First-principles data

[r2SCAN, harmonic, at constant volume] BeGa2O4 in I-42d: harmonic heat capacity CV at 298 K (r2SCAN) = 116.9 J/(mol K)
[r2SCAN, harmonic, at constant volume] Y₃Zr₂N₄ in C2/m: harmonic heat capacity CV at 298 K (r2SCAN) = 187.2 J/(mol K)
[r2SCAN+rVV10, harmonic, at constant volume] SrPtSn in Pnma: harmonic heat capacity CV at 298 K (r2SCAN) = 72.9 J/(mol K)
[r2SCAN, harmonic, at constant volume] CuB₃SeS₃ in C2/m: harmonic heat capacity CV at 298 K (r2SCAN) = 144.8 J/(mol K)
[r2SCAN, harmonic, at constant volume] LuAgTe₂ in P3m1: harmonic heat capacity CV at 298 K (r2SCAN) = 98.0 J/(mol K)
[r2SCAN, harmonic, at constant volume] xenotime-type ScAsO₄: harmonic heat capacity CV at 298 K (r2SCAN) = 107.4 J/(mol K)
[r2SCAN, harmonic, at constant volume] SrNbO₃ in Pnma: harmonic heat capacity CV at 298 K (r2SCAN) = 100.5 J/(mol K)
[r2SCAN, harmonic, at constant volume] SrMg₂(PO₄)₂ in P-3: harmonic heat capacity CV at 298 K (r2SCAN) = 214 J/(mol K)
[r2SCAN, harmonic, at constant volume] Pd₂B in Pbcn: harmonic heat capacity CV at 298 K (r2SCAN) = 63.3 J/(mol K)
[r2SCAN, harmonic, at constant volume] LaPt₆B₂ in P6/mmm: harmonic heat capacity CV at 298 K (r2SCAN) = 198.0 J/(mol K)
[r2SCAN, harmonic, at constant volume] Mg7Ti9N16 in R-3m: harmonic heat capacity CV at 298 K (r2SCAN) = 576 J/(mol K)
[r2SCAN, harmonic, at constant volume] LiTiO₂ in P-4m2: harmonic heat capacity CV at 298 K (r2SCAN) = 76.4 J/(mol K)
[r2SCAN, harmonic, at constant volume] Y₂Pd₅Au₅ in C2/m: harmonic heat capacity CV at 298 K (r2SCAN) = 292 J/(mol K)
[r2SCAN+rVV10, harmonic, at constant volume] Cs₂Cu₃Au₃S₄ in P-3m1: harmonic heat capacity CV at 298 K (r2SCAN) = 278 J/(mol K)
[r2SCAN, harmonic, at constant volume] Mn₃Co₃Ga₂ in R3m: harmonic heat capacity CV at 298 K (r2SCAN) = 182.4 J/(mol K)
[r2SCAN, harmonic, at constant volume] Ba2Sr2CaTi5O15 in Pm: harmonic heat capacity CV at 298 K (r2SCAN) = 497 J/(mol K)